DFT results

crystal & space group & method & remark & magnetic moment per atom [μ_B/atom] \\
\hline
beta-copper monochloride & - & r²SCAN+rVV10 & - & 0.0 \\
MnZn$_{2}$CoSe$_{4}$ & P$\bar{4}$2m, #111 & DFT (PBEsol) & doubtful & 0.2 \\
CdI2-type cobaltous bromide & - & DFT (PBE) & in its own antiferromagnetic order & 0.0 \\
La$_{3}$Zn$_{2}$In$_{2}$ & C2/m, #12 & r2SCAN meta-GGA & - & 0.1 \\